Within PW91, RbW3 [Fm-3m, #225] (remark: doubtful: the cell and its end members may not have kept one structure) is found to have an energy of mixing from Rb and W in the Im-3m structure of 1988 meV/atom.